Calculated properties

| compound | space group | method | result |
|---|---|---|---|
| LaBiTe3 | R3m | HSE06 | computed energy band gap 1.28 eV |
| orthorhombic CuNa2As | Cmcm | HSE06 | ε_inf 8.06; refractive index 2.84; birefringence 0.680; below-gap reflectance 0.229; electronic polarisability 13.9 Å³ per formula unit |